{"compound": "Bi2S3", "space_group": "Pccn", "method": "r2SCAN", "volume of the conventional unit cell [Å³]": 584.8, "number of atoms in the cell": 20, "volume per atom [Å³]": 29.24}
{"compound": "hexagonal plutonium iridium boride (PuIr₃B₂)", "space_group": "P6/mmm", "method": "MACE-MPA-0 (machine-learned potential)", "unit cell volume [Å³]": 81.54, "number of atoms in the cell": 6}